compound & space group & method & compliances at 0 K (S11 + S12) [1/TPa] & compliances at 0 K (S13) [1/TPa] & compliances at 0 K (S33) [1/TPa] \\
\hline
NbCrBa$_2$O$_6$ & P6$_3$/mmc & r²SCAN+U & 3.34 & -0.98 & 4.14 \\
Ti$_2$Si & I4/mcm & DFT-r2SCAN & 3.13 & -0.76 & 3.64 \\
β-Sn & I41/amd & DFT-r2SCAN & 10.3 & -4.20 & 15.1 \\
Mg3ZnO4 & P4/mmm & DFT-r2SCAN & 3.30 & -1.29 & 4.55 \\